{"compound": "Ba1 O6 Ru2", "space_group": "P-31m", "method": "LAK", "conventional cell volume (Z = 1) [Å³]": 136.3}